First-principles data

r2SCAN+U predicts that MgCo2O4 (Fd-3m) (at 600 K) has a phonon frequency below which 50% of the heat is carried for a grain size of 100 nm of 142 1/cm and a phonon frequency below which 90% of the heat is carried for a grain size of 100 nm of 332 1/cm.
r²SCAN gives RbMnH3 (P63/mmc) a magnitude of the Mn quadrupole coupling constant of 29.0 MHz, a max. NQR freq. (Mn) of 8.69 MHz, an EFG Vzz (H) of -0.28 ×10²¹ V/m², a H quadrupolar asymmetry parameter ηQ of 0.17, a magnitude of the H quadrupole coupling constant of 0.019 MHz and a max. NQR freq. (H) of 0.015 MHz.
r2SCAN+rVV10 gives AsBa8N4 (C2/m, No. 12) a C46 of 4.7 GPa.
r²SCAN gives CoCrSe3 (Cmc2_1, No. 36) an EFG Vzz (Co) of 2.99 ×10²¹ V/m², a Co quadrupolar asymmetry parameter ηQ of 0.53, a magnitude of the Co quadrupole coupling constant of 30.3 MHz, a max. NQR freq. (Co) of 6.32 MHz, an EFG Vzz (Cr) of 0.81 ×10²¹ V/m² and a Cr quadrupolar asymmetry parameter ηQ of 0.21.
r2SCAN+U gives CuNpO6Sr2 (C2/m, No. 12) a number of electrons in occupied 2p states per O atom of 4.9 and an occupied O 2p band center relative to the valence band maximum of -2.66 eV.
r2SCAN+rVV10 predicts that Ac6MnS14Si2 (P3, No. 143) has a conduction-band effective mass parallel to the ab plane of 1.6 m0 and an electron effective mass along c of 0.53 m0.
r2SCAN+rVV10 predicts that Li2TlInCl6 (R-3) has a magnitude of the Cl quadrupole coupling constant of 19.8 MHz and a max. NQR freq. (Cl) of 9.91 MHz.
r2SCAN+rVV10 gives C22H12MnO8 (P-1) (at 300 K) a cubic anharmonicity of the forces at classical thermal amplitudes as a percentage of the harmonic term of 12, a percentage contribution of four-phonon processes to the scattering of heat-carrying phonons of 27 and a percentage of lattice thermal conductivity from wave-like tunnelling of 38.
r2SCAN with spin–orbit coupling gives C3H5CuIN3S (P2_1/c, No. 14) a valence-band spin splitting of 0.00 meV, a spin-splitting coefficient αVB of 0.00 eV Å, a spin-orbit-induced spin splitting in the conduction band of 0.00 meV and a spin-splitting coefficient αCB of 0.00 eV Å.
r2SCAN+rVV10 gives lithium fluoride (100) grown on strontium stannate (010) a W_sep of 1.22 J/m^2, a shortest distance across the interface of 2.00 Å and an interfacial dipole of -0.818 eV.
r2SCAN+U+rVV10 predicts that RbCoInCl6 (C2) has a net magnetization of 0.33 μ_B/atom.
r²SCAN gives the 119Sn Mössbauer spectrum of La3Sn2 (P4/mbm) a δ(Sn) relative to CaSnO3 or SnO2 of 1.90 mm/s.